DFT results

formula & space group & system & method & remark & formation energy with Fermi level in mid gap [eV] \\
\hline
SrZn2(AsO4)2 & P21/c & Si on As's site, site 4e at 0.06 0.08 0.75, in the growth that favours it most & r²SCAN with HSE06 band edges & further charges may be stable & 1.05 \\
Bi$_6$MgO$_{16}$S$_2$ & C2, #5 & V$_\text{O}$, Wyckoff position 2b at (0, 0.28, 0.5), most favourable chemical potential limit for the defect & r²SCAN with HSE06 band edges & further charges may be stable & 0.64 \\
cubic scandium(III) oxide & Ia$\bar{3}$, #206 & S$_\text{O}$, in the growth limit that most favours this defect & r²SCAN with HSE06 band edges & further charges may be stable & 2.30 \\
CuAu-ordered In$_{0.5}$Ga$_{0.5}$P & - & H$_\text{i}$, in the growth limit that most favours this defect & r²SCAN with HSE06 band edges & - & 1.90 \\